{"formula": "2H-molybdenum sulfide selenide", "sg": "P6_3mc", "xc": "HSE06 + SOC", "Seebeck coefficient along a at zero doping and T = 900 K [μV/K]": -76}
{"formula": "Ti8In4BN3", "sg": "P-3m1", "xc": "r2SCAN", "Im ε_inter at ħω = 3 eV": 13, "Im ε_inter at ħω = 5 eV": 10}
{"formula": "triclinic Hf2S4BrCl3", "sg": "P1", "xc": "rVV10", "volume per atom [Å³/atom]": 24}
{"formula": "trigonal GaAsO4(0001) grown on rhombohedral NaNO3(0001)", "xc": "r2SCAN+rVV10", "shortest distance across the interface [Å]": 1.95}
{"formula": "cubic RuIr2Ge", "sg": "Fm-3m", "xc": "WC", "volume per atom [Å³/atom]": 14}
{"formula": "monoclinic cesium tetrafluoroarsenate(III)", "sg": "P2_1", "xc": "r2SCAN", "elastic constant C46 [GPa]": -0.7}
{"formula": "tetragonal WNi12In3", "sg": "P4/mmm", "xc": "r2SCAN", "average Bader volume of W [Å3]": 13.4, "average Bader volume of Ni [Å3]": 11.8, "average Bader volume of In [Å3]": 14.1}
{"formula": "tetragonal ordered Cd0.2Zn0.8Se", "sg": "I-4m2", "case": "V(Zn) migration, ion charge: 2, path: the easiest", "xc": "r2SCAN on a learned potential's paths", "migration energy barrier [eV]": 1.19}
{"formula": "monoclinic Pd2Zn3Al", "sg": "C2/c", "xc": "r2SCAN", "spectral extent of optical hyperbolicity [eV]": 0.00, "mean ε2 over 800–2500 nm (interband only, no Drude term)": 31}
{"formula": "ZnPt2RhO6", "sg": "Cmmm", "xc": "r2SCAN", "colour parameter L*": 62, "a*": 3, "color parameter b*": -8, "chroma (C*ab)": 8}
{"formula": "orthorhombic Cr3B4", "sg": "Immm", "case": "neutral vacancy on the chromium sublattice (VCr), site 2a at 0 0 0, Cr-rich", "xc": "r2SCAN", "defect formation energy (no ionic relaxation) [eV]": 2.19, "total magnetic moment change ΔM [μ_B]": 1.4}
{"formula": "monoclinic CrRh2", "sg": "C2/m", "xc": "PBEsol+DMFT", "max. long-lived d moment (PM state) [μ_B]": 0.841, "maximum short-time (τ = 0) d-shell moment [μ_B]": 2.296, "mass enhancement m*/m": 1.522}